Computed values

Formula  Space group  Theory  Remark  Result
Rb2In2TeS3  C2/c  r2SCAN+rVV10  -  volume of the unit cell 2060 Å³; number of formula units Z 8; volume per atom 32.18 Å³
orthorhombic Y<sub>4</sub>GaSe<sub>3</sub>  Cmmm  r²SCAN  -  unit cell volume (16 atoms) 393.8 Å³; volume per atom 24.61 Å³
trigonal InAl<sub>3</sub>N<sub>2</sub>As<sub>2</sub>  P3m1  HSE06  -  cell volume 139.8 Å³; number of formula units Z 1
monoclinic Rb<sub>5</sub>IrO<sub>6</sub>  C2/m  r²SCAN  -  cell volume (Z = 2) 454.8 Å³
L12 TiCo3  Pm-3m  EAM (force field)  -  cell volume V (4 atoms) 50.50 Å³
Mo2GaC  C2/m  r²SCAN  -  cell volume (Z = 4) 212.8 Å³; volume per atom 13.30 Å³
cubic ErMnCo<sub>4</sub>  F-43m  PET-OMat-S (machine-learned potential)  -  conventional cell volume (24 atoms) 329.8 Å³
tiemannite (mercury(II) selenide)  -  r²SCAN  -  unit cell volume (Z = 4) 237.5 Å³
cubic V<sub>8</sub>C<sub>7</sub>  P4<sub>3</sub>32  r²SCAN  -  unit cell volume (Z = 4) 572.4 Å³
Cu4IrNiAl6  P4mm  PBEsol  -  volume of the conventional unit cell 153.2 Å³; number of atoms in the cell 12
rhombohedral platinum (Pt)  R-3m  r²SCAN  -  volume of the conventional unit cell (hexagonal axes, 9 atoms) 138.2 Å³
monoclinic PbCrSi  C2  PBEsol  -  unit-cell volume 335.5 Å³; number of atoms in the cell 18
triclinic ZnCd<sub>3</sub>Sb<sub>4</sub>P<sub>4</sub>  P1  PBEsol  -  unit-cell volume 295.8 Å³; number of atoms in the cell 12; volume per atom 24.65 Å³
RbAsF6  R-3  PBEsol  -  cell volume V (hexagonal axes, 24 atoms) 401.0 Å³
tetragonal RbKNa<sub>2</sub>S<sub>2</sub>  P4mm  AM05  -  unit cell volume 162.6 Å³; number of formula units Z 1
tetragonal Li<sub>2</sub>HfTiIr<sub>2</sub>Ge<sub>2</sub>  P-4m2  r²SCAN  -  volume of the unit cell 115.3 Å³; number of atoms in the cell 8
rhombohedral CsNaH<sub>2</sub>  R3m  r²SCAN  -  cell volume (hexagonal axes, 12 atoms) 263.6 Å³
monoclinic ZrNbSi<sub>2</sub>O<sub>7</sub>  C2  r²SCAN  doubtful: the cells may be in different spin or electronic states, so their differences needn't come from the stated change  unit cell volume 262.7 Å³; number of formula units Z 2
LaCu5F8  I-4m2  PET-MAD-S 1.6 (machine-learned potential)  -  volume of the conventional unit cell 429.8 Å³; number of formula units Z 2
orthorhombic titanium(II) selenide (TiSe)  Pnma  BEEF-vdW  -  cell volume 142.4 Å³; number of formula units Z 4; volume per atom 17.80 Å³
orthorhombic InGa<sub>3</sub>Sb<sub>4</sub>  Amm2  PBEsol  -  unit-cell volume 481.0 Å³; number of formula units Z 2
L-antimony(III) oxide fluoride  Pnma  r2SCAN+rVV10  -  conventional cell volume (Z = 4) 216.2 Å³
cubic PbFCl  F-43m  PBE  -  cell volume 289.5 Å³; number of atoms in the cell 12; volume per atom 24.12 Å³
cubic Li<sub>2</sub>CaSn  Fm-3m  PBE  -  cell volume 334.7 Å³; number of atoms in the cell 16